Simulation summary

Calculations on trigonal AlWTa in P3m1 with PBE yield a unit cell volume of 49.92 Å³ and a number of formula units Z of 1.

With r2SCAN, we obtain for NaBa2OsO6 in Fm-3m a unit cell volume (40 atoms) of 567.2 Å³.

Calculations on orthorhombic CuCoRh4Ru2 in C222 with MACE-MPA-0 (machine-learned potential) yield a unit cell volume of 216.2 Å³ and a number of atoms in the cell of 16.

Calculations on Li2Ga2SO3 in Pc with PBEsol yield a unit cell volume (16 atoms) of 201.3 Å³ and a volume per atom of 12.58 Å³.

Calculations on monoclinic PdNb2Se4 in C2/m with PET-MAD-S 1.6 (machine-learned potential) yield a unit cell volume (Z = 2) of 281.1 Å³.

With PET-MAD-S 1.6 (machine-learned potential), we obtain for Ga4SbP3 in P-43m a unit cell volume of 177.9 Å³ and a number of formula units Z of 1.

Calculations on monoclinic Pt3Cd2O8 in C2/m with r2SCAN+U yield a unit cell volume (26 atoms) of 333.3 Å³.

With r2SCAN, we obtain for rock salt hafnium nitride in Fm-3m a unit cell volume of 92.67 Å³, a number of atoms in the cell of 8 and a volume per atom of 11.58 Å³.

With HSE06, we obtain for cubic AgPdYCa in F-43m a unit cell volume of 369.9 Å³ and a number of formula units Z of 4.

Calculations on tetragonal CdP2O6 (cadmium metaphosphate) in I-42m with PBE yield a unit cell volume (Z = 4) of 796.3 Å³.

Calculations on α-lead fluoride with r2SCAN yield a unit cell volume of 191.5 Å³ and a number of formula units Z of 4.

With HSE06, we obtain for monoclinic SnGeSi in C2/m a unit cell volume (Z = 4) of 305.0 Å³ and a volume per atom of 25.42 Å³.

With r2SCAN, we obtain for zinc blende copper(I) iodide a unit cell volume (Z = 4) of 218.6 Å³ and a volume per atom of 27.32 Å³.

Calculations on α-Tl2Te2O5 with r2SCAN+rVV10 yield a unit cell volume of 644.8 Å³ and a number of formula units Z of 4.

Calculations on CuTlSe2 in I-42d with r2SCAN yield a unit cell volume (Z = 4) of 411.3 Å³ and a volume per atom of 25.70 Å³.

Calculations on trigonal Ge3SSe5 in P3m1 with rev-vdW-DF2 yield a unit cell volume (9 atoms) of 201.8 Å³.